Simulation summary

Calculations on γ′-V2O5 with r²SCAN yield a mean Bader basin volume (V) of 7.2 Å³ and a mean Bader basin volume (O) of 16.4 Å³.

With r²SCAN, we obtain for ternary skutterudite Rh2Ge3S3 in R-3 a mean Bader basin volume (Rh) of 17.1 Å³, a mean Bader basin volume (Ge) of 15.8 Å³ and a mean Bader basin volume (S) of 20.3 Å³.

Calculations on TlMgSbI6 in P312 with r2SCAN+rVV10 yield a mean Bader basin volume (Tl) of 33.1 Å³, a mean Bader basin volume (Mg) of 6.6 Å³, a mean Bader basin volume (Sb) of 23.2 Å³ and a mean Bader basin volume (I) of 50.5 Å³.

Calculations on V6MoAl in Pm-3 with r²SCAN yield a mean Bader basin volume (V) of 12.5 Å³, a mean Bader basin volume (Mo) of 20.3 Å³ and a mean Bader basin volume (Al) of 14.8 Å³.

Calculations on BiCuSnS4 in Imma with r²SCAN yield a mean Bader basin volume (Bi) of 20.8 Å³, a mean Bader basin volume (Cu) of 15.1 Å³, a mean Bader basin volume (Sn) of 15.8 Å³ and a mean Bader basin volume (S) of 26.6 Å³.

With r²SCAN, we obtain for Na2HAsO4 in P2_1 a mean Bader basin volume (Na) of 8.7 Å³, a mean Bader basin volume (H) of 1.3 Å³, a mean Bader basin volume (As) of 8.2 Å³ and a mean Bader basin volume (O) of 18.0 Å³.

Calculations on Cs2PuBr6 in Fm-3m with r2SCAN+U yield a mean Bader basin volume (Cs) of 40.6 Å³, a mean Bader basin volume (Pu) of 18.9 Å³ and a mean Bader basin volume (Br) of 41.1 Å³.

With r2SCAN+rVV10, we obtain for Ti3Te4Se2 in P3m1 a mean Bader basin volume (Ti) of 10.5 Å³, a mean Bader basin volume (Te) of 35.0 Å³ and a mean Bader basin volume (Se) of 30.0 Å³.

Calculations on La5In2Si2 in Cmce with r²SCAN yield a mean Bader basin volume (La) of 26.3 Å³, a mean Bader basin volume (In) of 40.7 Å³ and a mean Bader basin volume (Si) of 30.5 Å³.

Calculations on CaRhZn in Imma with r²SCAN yield a mean Bader basin volume (Ca) of 13.3 Å³, a mean Bader basin volume (Rh) of 23.5 Å³ and a mean Bader basin volume (Zn) of 16.9 Å³.

Calculations on LaPdAl in Pnma with r²SCAN yield a mean Bader basin volume (La) of 22.6 Å³, a mean Bader basin volume (Pd) of 28.3 Å³ and a mean Bader basin volume (Al) of 15.0 Å³.

Calculations on C13H14ClN3O2 in P2_1 with r2SCAN+rVV10 yield a mean Bader basin volume (C) of 8.7 Å³, a mean Bader basin volume (H) of 6.3 Å³, a mean Bader basin volume (O) of 17.3 Å³, a mean Bader basin volume (N) of 14.1 Å³ and a mean Bader basin volume (Cl) of 30.1 Å³.

Calculations on CrF5 in C2/c with r2SCAN+U+rVV10 yield a mean Bader basin volume (Cr) of 5.8 Å³ and a mean Bader basin volume (F) of 13.1 Å³.

Calculations on Au2AsTe in Cm with r2SCAN+rVV10 yield a mean Bader basin volume (Au) of 22.5 Å³, a mean Bader basin volume (As) of 21.1 Å³ and a mean Bader basin volume (Te) of 27.9 Å³.

Calculations on Pd14InTe in P4/mmm with r²SCAN yield a mean Bader basin volume (Pd) of 15.5 Å³, a mean Bader basin volume (In) of 14.3 Å³ and a mean Bader basin volume (Te) of 17.7 Å³.

With r2SCAN+rVV10, we obtain for C9H13EuN4O9 in P-1 a mean Bader basin volume (Eu) of 14.9 Å³, a mean Bader basin volume (C) of 8.2 Å³, a mean Bader basin volume (O) of 15.9 Å³, a mean Bader basin volume (N) of 12.6 Å³ and a mean Bader basin volume (H) of 2.7 Å³.

Calculations on V2Ru3Si in Cmmm with r²SCAN yield a mean Bader basin volume (V) of 9.2 Å³, a mean Bader basin volume (Ru) of 16.5 Å³ and a mean Bader basin volume (Si) of 10.5 Å³.

Calculations on BiIn2GaI6 in R3 with r2SCAN+rVV10 yield a mean Bader basin volume (Bi) of 24.7 Å³, a mean Bader basin volume (In) of 35.3 Å³, a mean Bader basin volume (Ga) of 21.9 Å³ and a mean Bader basin volume (I) of 50.6 Å³.

Calculations on Ca6Ag2AuN in P21/c with r²SCAN yield a mean Bader basin volume (Ca) of 16.4 Å³, a mean Bader basin volume (Ag) of 50.6 Å³, a mean Bader basin volume (Au) of 44.9 Å³ and a mean Bader basin volume (N) of 22.6 Å³.

With r²SCAN, we obtain for eta-carbide Mo3Ni3C a mean Bader basin volume (Mo) of 13.2 Å³, a mean Bader basin volume (Ni) of 11.2 Å³ and a mean Bader basin volume (C) of 9.7 Å³.

Calculations on Rb2Ag2CaBr6 in C2/m with r2SCAN+rVV10 yield a mean Bader basin volume (Rb) of 30.5 Å³, a mean Bader basin volume (Ag) of 23.8 Å³, a mean Bader basin volume (Ca) of 13.7 Å³ and a mean Bader basin volume (Br) of 40.7 Å³.

Calculations on NdMgNi4H4 in Pmn2_1 with r²SCAN yield a mean Bader basin volume (Nd) of 17.8 Å³, a mean Bader basin volume (Mg) of 6.0 Å³, a mean Bader basin volume (Ni) of 14.1 Å³ and a mean Bader basin volume (H) of 5.0 Å³.

With r²SCAN, we obtain for Fe2MnSb in Fm-3m a mean Bader basin volume (Fe) of 12.4 Å³, a mean Bader basin volume (Mn) of 11.6 Å³ and a mean Bader basin volume (Sb) of 19.2 Å³.

With r²SCAN, we obtain for Mg5CuZn4 in P4/mmm a mean Bader basin volume (Mg) of 6.3 Å³, a mean Bader basin volume (Cu) of 26.0 Å³ and a mean Bader basin volume (Zn) of 27.9 Å³.